Calculated properties

crystal & space group & functional & result \\
\hline
Al₄La₂Pd₃Rh & P4̄m2, No. 115 & r²SCAN & states at the Fermi level per eV per atom of its element (La 5d) 1.06; states at the Fermi level per eV per atom of its element (La 4f) 0.098; states at the Fermi level per eV per atom of its element (Rh 4d) 0.68; states at the Fermi level per eV per atom of its element (Pd 4d) 0.26; states at the Fermi level per eV per atom of its element (Al 3p) 0.71 \\
La8NiRuRh2 & P2/m & r²SCAN & states at the Fermi level per eV per atom of its element (La 5d) 0.96; states at the Fermi level per eV per atom of its element (La 4f) 0.090; states at the Fermi level per eV per atom of its element (Ni 3d) 0.23; states at the Fermi level per eV per atom of its element (Ru 4d) 0.16; states at the Fermi level per eV per atom of its element (Rh 4d) 0.14 \\
Ge₄Ni₄Sr₃ & Immm, No. 71 & r²SCAN & states at the Fermi level per eV per atom of its element (Sr 4d) 0.34; states at the Fermi level per eV per atom of its element (Ni 3d) 0.63; states at the Fermi level per eV per atom of its element (Ge 4s) 0.028; states at the Fermi level per eV per atom of its element (Ge 4p) 0.51 \\
Ag₃Sr₂ & Immm, No. 71 & r²SCAN & states at the Fermi level per eV per atom of its element (Sr 4d) 0.55; states at the Fermi level per eV per atom of its element (Ag 4d) 0.030 \\
CCl₅Sc₄ & C2/m, No. 12 & r²SCAN & states at the Fermi level per eV per atom of its element (Sc 3d) 0.88; states at the Fermi level per eV per atom of its element (C 2p) 0.052; states at the Fermi level per eV per atom of its element (Cl 3p) 0.046 \\
Fe₅Sn & Cmmm, No. 65 & r²SCAN & states at the Fermi level per eV per atom of its element (Fe 3d) 0.67; states at the Fermi level per eV per atom of its element (Sn 5s) 0.043; states at the Fermi level per eV per atom of its element (Sn 5p) 0.25 \\
Co₂InLa₂ & Cmmm, No. 65 & r²SCAN & states at the Fermi level per eV per atom of its element (La 5d) 0.43; states at the Fermi level per eV per atom of its element (La 4f) 0.063; states at the Fermi level per eV per atom of its element (Co 3d) 0.26; states at the Fermi level per eV per atom of its element (In 5s) 0.025; states at the Fermi level per eV per atom of its element (In 5p) 0.53 \\
Ca₃Pt₄Si₄ & Immm, No. 71 & r²SCAN & states at the Fermi level per eV per atom of its element (Ca 3d) 0.25; states at the Fermi level per eV per atom of its element (Pt 5d) 0.28; states at the Fermi level per eV per atom of its element (Si 3p) 0.40 \\
AgCo₂Zr₆ & Immm, No. 71 & r²SCAN & states at the Fermi level per eV per atom of its element (Zr 4d) 0.91; states at the Fermi level per eV per atom of its element (Co 3d) 0.46; states at the Fermi level per eV per atom of its element (Ag 4d) 0.083 \\
InZnZr & Cmmm, No. 65 & r²SCAN & states at the Fermi level per eV per atom of its element (Zr 4d) 0.86; states at the Fermi level per eV per atom of its element (Zn 3d) 0.010; states at the Fermi level per eV per atom of its element (In 5s) 0.016; states at the Fermi level per eV per atom of its element (In 5p) 0.21 \\
PdPtRhTa & I4̄m2, No. 119 & r²SCAN & states at the Fermi level per eV per atom of its element (Ta 5d) 0.50; states at the Fermi level per eV per atom of its element (Rh 4d) 0.59; states at the Fermi level per eV per atom of its element (Pd 4d) 0.37; states at the Fermi level per eV per atom of its element (Pt 5d) 0.32 \\
SnVZr & I4/mmm, No. 139 & r²SCAN & states at the Fermi level per eV per atom of its element (Zr 4d) 0.54; states at the Fermi level per eV per atom of its element (V 3d) 0.41; states at the Fermi level per eV per atom of its element (Sn 5s) 0.003; states at the Fermi level per eV per atom of its element (Sn 5p) 0.079 \\
HfNPdTi₂ & P4/mmm, No. 123 & r²SCAN & states at the Fermi level per eV per atom of its element (Hf 5d) 0.33; states at the Fermi level per eV per atom of its element (Ti 3d) 0.76; states at the Fermi level per eV per atom of its element (Pd 4d) 0.21; states at the Fermi level per eV per atom of its element (N 2p) 0.028 \\
BiMgNi & P4/nmm, No. 129 & r²SCAN & states at the Fermi level per eV per atom of its element (Ni 3d) 0.69; states at the Fermi level per eV per atom of its element (Bi 6s) 0.019; states at the Fermi level per eV per atom of its element (Bi 6p) 0.52 \\
Ba₅Cu₂ & C2/c, No. 15 & r²SCAN & states at the Fermi level per eV per atom of its element (Ba 5d) 1.07; states at the Fermi level per eV per atom of its element (Cu 3d) 0.040 \\
CuAg7Zn4 & P-1 & r²SCAN & states at the Fermi level per eV per atom of its element (Cu 3d) 0.074; states at the Fermi level per eV per atom of its element (Ag 4d) 0.037; states at the Fermi level per eV per atom of its element (Zn 3d) 0.005 \\